Calculations on NdFe₂Si₂ (space group I4/mmm, no. 139) with r2SCAN meta-GGA yield an absorption cross section per unit volume of a small sphere in water from 400 to 700 nm of 16 μm²/μm³ and an absorption cross section per unit volume of a small sphere in water from 700 to 1350 nm of 7.2 μm²/μm³.
With r2SCAN meta-GGA, we obtain for CaMg₉Au₂ (space group I4₁/amd, no. 141) an absorption cross section per unit volume of a small sphere in water from 400 to 700 nm of 15 μm²/μm³ and an absorption cross section per unit volume of a small sphere in water from 700 to 1350 nm of 2.5 μm²/μm³.
Calculations on Ca₂Ir₂P (space group C2/c, no. 15) with r2SCAN meta-GGA yield an absorption cross section per unit volume of a small sphere in water from 400 to 700 nm of 14 μm²/μm³ and an absorption cross section per unit volume of a small sphere in water from 700 to 1350 nm of 6.5 μm²/μm³.
With r2SCAN meta-GGA, we obtain for La₃Pt₈Bi (space group R3m, no. 160) an absorption cross section per unit volume of a small sphere in water from 400 to 700 nm of 11 μm²/μm³ and an absorption cross section per unit volume of a small sphere in water from 700 to 1350 nm of 5.2 μm²/μm³.
Calculations on Li₃SmSb₂ (space group P-3m1, no. 164) with r2SCAN meta-GGA yield an absorption cross section per unit volume of a small sphere in water from 400 to 700 nm of 11 μm²/μm³ and an absorption cross section per unit volume of a small sphere in water from 700 to 1350 nm of 2.3 μm²/μm³.
Calculations on Ca₃RhN₃ (space group P6₃/m, no. 176) with r2SCAN meta-GGA yield an absorption cross section per unit volume of a small sphere in water from 400 to 700 nm of 6.0 μm²/μm³ and an absorption cross section per unit volume of a small sphere in water from 700 to 1350 nm of 5.6 μm²/μm³.
With r2SCAN meta-GGA, we obtain for Ni₅Zn₂AlB₂ (space group P4/mbm, no. 127) an absorption cross section per unit volume of a small sphere in water from 400 to 700 nm of 25 μm²/μm³ and an absorption cross section per unit volume of a small sphere in water from 700 to 1350 nm of 5.1 μm²/μm³.
Calculations on MoIr₃ (space group Pmmn, no. 59) with r2SCAN meta-GGA yield an absorption cross section per unit volume of a small sphere in water from 400 to 700 nm of 6.1 μm²/μm³ and an absorption cross section per unit volume of a small sphere in water from 700 to 1350 nm of 2.6 μm²/μm³.